Calculated properties

Q: What does r²SCAN + SOC give for Ag2CdGaF8 (space group P2/m)?
A: The orbital moment μL of Ag for b-axis magnetisation is 0.040 μB and the Ag orbital magnetic moment (spin quantization axis along [0.64 0 1]) is 0.047 μB.

Task: estimate the r²SCAN + SOC result for CoPt2Cu (space group R-3m).
Answer: m_orb(Co) for M ∥ c 0.109 μB and m_orb(Cu) for M ∥ c 0.004 μB

Task: estimate the r²SCAN + SOC result for Nb6FeCo (space group Pm-3).
Answer: local orbital moment on Co for spin quantisation along the a axis 0.075 μB and local orbital moment on Fe for spin quantisation along the a axis 0.051 μB

Q: What does r²SCAN + SOC give for KCrF3 (space group P4/mmm)?
A: The m_orb(Cr) for M ∥ c is -0.036 μB.